Simulation summary

Compound, Space group, Functional, Energy above hull (E_hull) [meV per atom], Cohesive energy [eV/atom], Total density of states (TDOS) at EF [per eV per atom], Bare Sommerfeld coefficient [mJ/(mol K²)], Density [g cm⁻³], Formation energy per atom including spin-orbit coupling [eV/atom]
Ba3Ga2Sb4, C2/m, r²SCAN+rVV10, 51, 3.54, 0.15, 3.15, 5.58, -0.884